First-principles data

PET-MAD-S 1.6 (machine-learned potential) run on Mo2BC2 (Imm2) finished: bulk elastic modulus = 298 GPa